First-principles data

formula	space group	theory	estimated EC − E_5d(Ce³⁺) [eV]
GdOF	R-3m	r²SCAN+U, at the ground state's structure	0.40
TlLaP2S6	P21/c	PBEsol, at the ground state's structure	0.36
C-type Lu2Si2O7	-	PBEsol, at the ground state's structure	0.40